Computed values

| compound | symmetry | method | result |
|---|---|---|---|
| Rb2YScS4 | P-3m1 | SCAN+rVV10 | unit cell volume (8 atoms) 203.6 Å³ |
| Sc6AlN7 | Immm | HSE12s | volume of the conventional unit cell 303.5 Å³; number of formula units Z 2; volume per atom 10.84 Å³ |
| rhombohedral ScGaS3 | R3c, #161 | DFT-PBE | volume of the unit cell (hexagonal axes) 609.0 Å³; number of formula units Z 6 |
| tetragonal SnPbSeTe | I-4m2, #119 | DFT (LDA) | unit cell volume 462.4 Å³; number of formula units Z 4 |